When Mo3YO6 (C2/m) is calculated with DFT-r2SCAN, the cell volume is 238.4 Å³ and the number of atoms in the cell is 20.
We ran r2SCAN+rVV10 on Hg3Hf5C4 (P-3m1) and found that its cell volume is 186.5 Å³, its number of atoms in the cell is 12 and its volume per atom is 15.54 Å³.